DFT results

compound  symmetry  theory  unit cell volume [Å³]  number of formula units Z
O₆Si₂Sn  P1̄  r2SCAN+rVV10  227.3  2